formula, space group, method, remark, result
intermetallic Re7Fe, Fm-3m, r2SCAN, doubtful, unit cell volume (Z = 4) 458.5 Å³; volume per atom 14.33 Å³
scandium rhodium boride (ScRh2B2), I4/mmm, r2SCAN, -, unit cell volume 119.4 Å³; number of formula units Z 2
molybdenum tin sulfide (MoSnS4), Cmmm, PET-OMat-S (machine-learned potential), -, cell volume 262.0 Å³; number of atoms in the cell 12
Na3Li2Fe3Zr2Ti2O15, P321, r2SCAN, -, unit-cell volume 300.8 Å³; number of formula units Z 1
francium sulfide (Fr2S3), Cmc21, PBEsol, -, unit cell volume 695.3 Å³; number of formula units Z 4
intermetallic MgFe3Rh4, Pmmm, r2SCAN, -, unit cell volume 109.5 Å³; number of atoms in the cell 8
potassium magnesium cobalt hydride (K2MgCoH6), P-3m1, GAM, -, unit cell volume 145.9 Å³; number of atoms in the cell 10
InGePS, P63mc, r2SCAN+rVV10, -, cell volume (Z = 2) 192.9 Å³; volume per atom 24.11 Å³